Calculated properties

1. triclinic W₅O₁₂F₆(110) in No. 1: r2SCAN+rVV10 γ_surf 0.81 J/m²
2. cubic AlPt₂(210) in No. 225: DFT (r2SCAN) γ_surf 1.81 J/m²
3. CaPtZn3 in Cmcm, (110) surface, 15.4 Å film: DFT-PBEsol γ_surf 1.06 J/m²
4. orthorhombic FeAsO₄(010) in No. 62: r2SCAN+U γ_surf 0.44 J/m²